First-principles data

[r2SCAN] ordered Ga₀.₇₅Al₀.₂₅N (space group Pm), T/K = 600: κ_L along a = 50 W/m·K, lattice thermal conductivity along [010] = 66 W/m·K, κ_ph ∥ c = 52 W/m·K
[r²SCAN+rVV10] Ba1 Cu1 Sc1 Se1 Te2 (space group Cmcm), T/K = 300: κ_ph = 2.4 W/m·K, lattice thermal conductivity without isotope scattering = 2.5 W/m·K, phonon thermal conductivity for a grain size of 100 nm = 1.8 W/m·K, lattice thermal diffusivity = 1.6 mm²/s, C_V per unit volume = 1.49 MJ/(m³ K), heat-capacity-weighted anharmonic linewidth-to-frequency ratio in percent = 3.0
[r²SCAN+rVV10] Al1 In1 S3 (space group Cmc2₁), T/K = 300: κ_ph = 5.5 W/m·K, lattice thermal conductivity without isotope scattering = 5.6 W/m·K, phonon thermal conductivity for a grain size of 100 nm = 2.9 W/m·K, lattice thermal diffusivity = 3.4 mm²/s, C_V per unit volume = 1.63 MJ/(m³ K), heat-capacity-weighted anharmonic linewidth-to-frequency ratio in percent = 1.9
[r2SCAN] Ba1 F1 S1 (space group C2/m), T/K = 300: κ_L along a = 3.1 W/m·K, lattice thermal conductivity along [010] = 3.2 W/m·K, κ_ph ∥ c = 2.4 W/m·K
[r²SCAN+rVV10] HgCdSe2 (space group P3m1), at 300 K: κ_L along a = 0.95 W/m·K, lattice thermal conductivity along [010] = 0.95 W/m·K, κ_ph ∥ c = 0.66 W/m·K
[r²SCAN+rVV10] ZnIn2TeSe3 (space group P1), at 600 K: κ_L along a = 2.1 W/m·K, lattice thermal conductivity along [010] = 2.2 W/m·K, κ_ph ∥ c = 2.4 W/m·K
[r²SCAN+rVV10] Ag3NbS4 (space group P-43m), at 300 K: κ_ph = 2.1 W/m·K, lattice thermal conductivity without isotope scattering = 2.1 W/m·K, phonon thermal conductivity for a grain size of 100 nm = 1.2 W/m·K, lattice thermal diffusivity = 1.5 mm²/s, C_V per unit volume = 1.41 MJ/(m³ K), heat-capacity-weighted anharmonic linewidth-to-frequency ratio in percent = 3.5
[r2SCAN] B20-type MnGe, T/K = 600 (remark: metallic, and in good metals electrons carry most of the heat; the lattice part leaves out scattering by electrons, so may be too high): κ_ph = 1.8 W/m·K, lattice thermal conductivity without isotope scattering = 1.8 W/m·K, phonon thermal conductivity for a grain size of 100 nm = 1.5 W/m·K, lattice thermal diffusivity = 0.64 mm²/s, C_V per unit volume = 2.85 MJ/(m³ K), heat-capacity-weighted anharmonic linewidth-to-frequency ratio in percent = 4.5
[r²SCAN+U] majindeite (Mg₂Mo₃O₈), T/K = 300: κ_ph = 19 W/m·K, lattice thermal conductivity without isotope scattering = 20 W/m·K, phonon thermal conductivity for a grain size of 100 nm = 9.7 W/m·K, lattice thermal diffusivity = 7.1 mm²/s, C_V per unit volume = 2.70 MJ/(m³ K), heat-capacity-weighted anharmonic linewidth-to-frequency ratio in percent = 0.81
[r2SCAN] orthorhombic perovskite SrTcO₃ (space group Pnma), T/K = 600: κ_L along a = 2.9 W/m·K, lattice thermal conductivity along [010] = 2.5 W/m·K, κ_ph ∥ c = 2.8 W/m·K
[r²SCAN+U] FeTaO4 (space group Pbcn), at 600 K: κ_L along a = 3.1 W/m·K, lattice thermal conductivity along [010] = 3.4 W/m·K, κ_ph ∥ c = 3.7 W/m·K
[r²SCAN+rVV10] Au2 Ba1 Se4 Si1 (space group I222), T/K = 600: κ_L along a = 0.81 W/m·K, lattice thermal conductivity along [010] = 0.28 W/m·K, κ_ph ∥ c = 0.54 W/m·K
[r²SCAN+rVV10] Ba1 Pd1 S2 (space group Cmcm), T/K = 600: κ_L along a = 0.91 W/m·K, lattice thermal conductivity along [010] = 0.87 W/m·K, κ_ph ∥ c = 1.4 W/m·K
[r2SCAN] CaCu2O4 (space group I41/a), at 300 K: κ_ph = 17 W/m·K, lattice thermal conductivity without isotope scattering = 17 W/m·K, phonon thermal conductivity for a grain size of 100 nm = 9.7 W/m·K, lattice thermal diffusivity = 5.8 mm²/s, C_V per unit volume = 2.86 MJ/(m³ K), heat-capacity-weighted anharmonic linewidth-to-frequency ratio in percent = 0.96
[r2SCAN] O9 P3 Ru1 (space group P1̄), T/K = 600: κ_ph = 2.9 W/m·K, lattice thermal conductivity without isotope scattering = 2.9 W/m·K, phonon thermal conductivity for a grain size of 100 nm = 2.4 W/m·K, lattice thermal diffusivity = 1.2 mm²/s, C_V per unit volume = 2.48 MJ/(m³ K), heat-capacity-weighted anharmonic linewidth-to-frequency ratio in percent = 3.0
[r²SCAN+rVV10] K2 Te2 Zn1 (space group Ibam), T/K = 300: κ_L along a = 0.96 W/m·K, lattice thermal conductivity along [010] = 0.76 W/m·K, κ_ph ∥ c = 1.6 W/m·K